Calculated properties

At the r2SCAN meta-GGA level, ZrNF (R-3m) shows a calculated density of 5.84 g/cm³, a formation energy ΔEcp relative to the most competing phases of 40 meV/atom and a cohesion energy of 6.58 eV per atom. At the DFT (PBEsol) level, HfVGe2 (P4/mmm) (remark: not the ground state) shows a calculated density of 8.876 g/cm³, a ⟨dNN⟩ of 2.591 Å, a lattice constant a of 3.678 Å, a c lattice constant of 5.181 Å and an average of the 6 shortest interatomic distances from the Ge site of 2.597 Å. At the LAK level, Li4ZnP2 (R3m) shows a calculated density of 2.57 g/cm³ and a formation energy ΔEcp relative to the most competing phases of 33 meV/atom. At the r2SCAN meta-GGA level, NiMn2Cr3O8 (#166) shows a calculated density of 5.12 g/cm³, a formation energy ΔEcp relative to the most competing phases of 41 meV/atom, a cohesion energy of 5.28 eV per atom and a density of states at the Fermi level of 0.29 per eV per atom.